First-principles data

tetragonal Ru3Zr5 in P4/mmm, No. 123, -1.5% uniaxial deformation along [110] by HSE06 hybrid DFT → lowest optical phonon at the zone centre (negative if imaginary) 63.73 cm⁻¹
rhombohedral BiBaO3, (11-20) in-plane biaxial strain of +0.75% by r2SCAN meta-GGA (remark: doubtful: the cells may differ in a second way, such as a distortion that only some of them made, so their differences needn't come from the stated change) → lowest optical phonon at the zone centre (negative if imaginary) 54.11 cm⁻¹
B2S3 in Cmc21, +0.5% uniaxial strain along [100] by r2SCAN+D3(BJ) → lowest optical phonon at the zone centre (negative if imaginary) 163.4 cm⁻¹, mean electronic relative permittivity 6.764, long-wavelength refractive index (mean over directions) 2.601
half-Heusler BiPdLu by r2SCAN meta-GGA → lowest optical phonon at the zone centre (negative if imaginary) 114.7 cm⁻¹
Cd2GeSiAs4 in I-4, at 3 GPa by HSE06 hybrid DFT → lowest optical phonon at the zone centre (negative if imaginary) 45.66 cm⁻¹
tetragonal VAgBeO4 in I-4, No. 82 by r2SCAN meta-GGA → lowest optical phonon at the zone centre (negative if imaginary) 73.50 cm⁻¹, mean lattice thermal conductivity at 300 K 3.674 W/(m K), lattice thermal conductivity across the c axis at 300 K 4.126 W/(m K), lattice thermal conductivity along the c axis at 300 K 2.769 W/(m K), mean lattice thermal conductivity at 300 K with a single isotope of each element 3.679 W/(m K)
rhombohedral Al4InSbAs4 in R3m, No. 160, (11-20) in-plane biaxial strain of +0.5% by DFT (PBEsol) → lowest optical phonon at the zone centre (negative if imaginary) 36.64 cm⁻¹
cubic Hf3MgN4 in Pm-3m, No. 221 by BEEF-vdW → lowest optical phonon at the zone centre (negative if imaginary) 134.8 cm⁻¹
rhombohedral TiZrHfN2 in R3m, No. 160 by DFT (PBEsol) → lowest optical phonon at the zone centre (negative if imaginary) 107.1 cm⁻¹, resistivity from phonons at 300 K (in the basal plane) 64.33 μΩ cm, resistivity from phonons at 300 K (along c) 34.98 μΩ cm, electron-phonon coupling constant λ 0.411, electrons' mean free path at 300 K 4.379 nm
hexagonal W2TaN3 in P63mc, No. 186 by DFT (PBEsol) → lowest optical phonon at the zone centre (negative if imaginary) 20.89 cm⁻¹
epsilon-InAu3, 3 GPa by DFT (PBEsol) → lowest optical phonon at the zone centre (negative if imaginary) 48.13 cm⁻¹
Ba4SnSiTe8 in Pm by r2SCAN meta-GGA → lowest optical phonon at the zone centre (negative if imaginary) -26.06 cm⁻¹
rhombohedral Ga4InNAs4 in R3m, No. 160 by GFN1-xTB (tight binding) → lowest optical phonon at the zone centre (negative if imaginary) 27.43 cm⁻¹
orthorhombic Rh4Eu2AsP3 in Amm2, No. 38 by r2SCAN meta-GGA → lowest optical phonon at the zone centre (negative if imaginary) 96.89 cm⁻¹
monoclinic Zn3CdS2Se2 in Pm, No. 6 by Stillinger-Weber (force field) → lowest optical phonon at the zone centre (negative if imaginary) 80.24 cm⁻¹
monoclinic AlGa2InN2As2 in Pm, No. 6, 4 GPa by PET-OMat-S (machine-learned potential) → lowest optical phonon at the zone centre (negative if imaginary) 53.54 cm⁻¹
As2SSe2 in R-3m by CHGNet 0.3.0+D3(BJ) (machine-learned potential) → lowest optical phonon at the zone centre (negative if imaginary) -119.3 cm⁻¹
Ta4Au in Fmmm by DFT (PBEsol) → lowest optical phonon at the zone centre (negative if imaginary) 30.06 cm⁻¹
monoclinic HfAg3F7 in Cm, No. 8 by HSE06 hybrid DFT → lowest optical phonon at the zone centre (negative if imaginary) 20.15 cm⁻¹
orthorhombic Au2Pt3Ti in Cmmm, No. 65 by PET-OMat-S (machine-learned potential) → lowest optical phonon at the zone centre (negative if imaginary) 78.55 cm⁻¹
CaS2O6 in R3 by HSE06+D3(BJ) → lowest optical phonon at the zone centre (negative if imaginary) 97.70 cm⁻¹
orthorhombic AlAgS2 in Pna21, No. 33, 2 GPa by r2SCAN meta-GGA → lowest optical phonon at the zone centre (negative if imaginary) 34.92 cm⁻¹, mean electronic relative permittivity 5.283, long-wavelength refractive index (mean over directions) 2.299; vs expt.: AlAgS2 (chalcopyrite, I-42d) at ambient pressure: refractive index 2.3
tetragonal In2Pt2LaB in P4/mmm, No. 123 by r2SCAN meta-GGA → lowest optical phonon at the zone centre (negative if imaginary) -79.31 cm⁻¹
cubic AlAgIrMg in F-43m, No. 216 by MACE-MPA-0 (machine-learned potential) → lowest optical phonon at the zone centre (negative if imaginary) 108.7 cm⁻¹